Q: What does r2SCAN give for Na5TlCo2Hf2V6O24 in C2?
A: The volume of the unit cell (80 atoms) is 1054 Å³ and the volume per atom is 13.17 Å³.

Task: estimate the r2SCAN+rVV10 result for AgAuTe4 in P2/c.
Answer: volume of the unit cell (12 atoms) 340.3 Å³